Computed values

Q: What does HSE06+D3 give for Cu2SiS3 [Cmc21, No. 36]?
A: The total spin moment per formula unit is 0.00 μB.

Task: estimate the r²SCAN+U+rVV10 result for Fe2O2(OH) [P1].
Answer: total spin moment per formula unit 0.00 μB

Q: What does r²SCAN+rVV10 give for Bi3O4Br2 [Cmmm, No. 65]?
A: The total spin moment per formula unit is 0.00 μB.

Task: estimate the r²SCAN result for HgAg2Se2 [P21/c, No. 14].
Answer: total spin moment per formula unit 0.00 μB

Task: estimate the r²SCAN result for GaDy2Ge2 [Immm, No. 71] (remark: 4f moments left out).
Answer: total spin moment per formula unit 0.00 μB

Task: estimate the r²SCAN+rVV10 result for ThOCl [R-3m, No. 166].
Answer: total spin moment per formula unit 0.00 μB

Task: estimate the r²SCAN result for SrB3C3 [Pm-3n, No. 223].
Answer: total spin moment per formula unit 0.00 μB

Q: What does PBEsol give for Al3MnNi4 [Im-3m, No. 229] (remark: other calculations of this phase find no net moment)?
A: The total spin moment per formula unit is 3.89 μB.

Task: estimate the r²SCAN+U+rVV10 result for FeTlO2 [Ima2, No. 46].
Answer: total spin moment per formula unit 0.00 μB

Task: estimate the r²SCAN result for CdAuNb6 [Pm-3, No. 200] (remark: the magnetic order is undecided).
Answer: total spin moment per formula unit 1.56 μB

Task: estimate the r²SCAN+rVV10 result for HgThPo3 [Cmcm, No. 63].
Answer: total spin moment per formula unit 0.00 μB

Task: estimate the r²SCAN result for Al2Rh3Fe [P4/mmm, No. 123].
Answer: total spin moment per formula unit 4.37 μB

Task: estimate the r²SCAN+rVV10 result for diindium pentatelluride(I) [Cc, No. 9].
Answer: total spin moment per formula unit 0.00 μB

Task: estimate the r²SCAN+U result for popovite (Cu5O10As2).
Answer: total spin moment per formula unit 0.00 μB

Task: estimate the r²SCAN+U result for MnLaSbO6 [P312, No. 149].
Answer: total spin moment per formula unit 0.00 μB

Q: What does SCAN give for Ni2AgLiO4 [P2/m, No. 10] (remark: another spin order may be lower)?
A: The total spin moment per formula unit is 2.0 μB.

Task: estimate the r²SCAN+rVV10 result for C12H16Cl3N8Ru [C2/c, No. 15].
Answer: total spin moment per formula unit 0.00 μB

Task: estimate the r²SCAN+rVV10 result for Pt8Zr [I4/mmm, No. 139].
Answer: total spin moment per formula unit 0.00 μB

Task: estimate the r²SCAN result for Mn2LaSi3 [Cmcm, No. 63].
Answer: total spin moment per formula unit 0.00 μB

Q: What does r²SCAN give for Co4Si3 [Im-3m, No. 229] (remark: the magnetic order is undecided)?
A: The total spin moment per formula unit is 0.00 μB.

Q: What does PBEsol give for Mo2TiCrN4 [Imma] (remark: another spin order may be lower)?
A: The total spin moment per formula unit is 2.83 μB.

Task: estimate the r²SCAN result for Ga6NiCa [P4/mmm, No. 123].
Answer: total spin moment per formula unit 0.00 μB

Q: What does r²SCAN+rVV10 give for Ag5PO4 [P2, No. 3]?
A: The total spin moment per formula unit is 0.00 μB.

Q: What does r²SCAN give for Li9Ge2B [P6/mmm]?
A: The total spin moment per formula unit is 0.00 μB.